First-principles data

[DFT-r2SCAN] MoW3ReS9Te [Cm, #8] (remark: doubtful: it includes the strain energy of another functional's geometry): alloy formation enthalpy from the Cm parent compounds Mo4ReS9Te and W4ReS9Te = 2.156 meV atom⁻¹